First-principles data

| formula | space group | method | result |
|---|---|---|---|
| V-Nb-Mn compound VNb2Mn3 | P4/mmm, tetragonal | PET-OMat-S (machine-learned potential) | cell volume (Z = 1) 81.93 Å³ |
| MgZn2CdS2Se2 | Pm | PBEsol+D3(BJ) | cell volume 178.0 Å³; number of formula units Z 1 |
| β-SiC | - | DFT-r2SCAN | cell volume 82.64 Å³; number of formula units Z 4 |
| Ti-V-Zn compound TiVZn6 | P4/mmm, tetragonal | PBE+D3(BJ) | cell volume 110.4 Å³; number of formula units Z 1 |
| La-Pd-Au-Zn compound LaPdAuZn | R3m, rhombohedral | DFT-HSE06 | cell volume (hexagonal axes) 259.5 Å³; number of atoms in the cell 12 |
| sodium iron arsenide (NaFe4As2) | P42/mnm, tetragonal | DFT-r2SCAN | cell volume 216.2 Å³; number of formula units Z 2 |
| TiZr2S2Se4 | C2/m, monoclinic | BEEF-vdW | cell volume (18 atoms) 462.2 Å³ |
| Zn2SeCl2 | P-4m2, tetragonal | r2SCAN+rVV10 | cell volume (10 atoms) 230.9 Å³; volume per atom 23.09 Å³ |
| MoTeSe | P-3m1, trigonal | rev-vdW-DF2 | cell volume (Z = 2) 137.3 Å³ |
| cesium titanium bromide (CsTiBr3) | P63/mmc, hexagonal | DFT-PBEsol | cell volume (Z = 2) 299.5 Å³ |
| PdP4S5 | Cm | r2SCAN+rVV10 | cell volume 473.8 Å³; number of atoms in the cell 20 |
| Cs2Ni2Cl3I3 | Cm | DFT-PBE | cell volume 700.5 Å³; number of atoms in the cell 20; volume per atom 35.02 Å³ |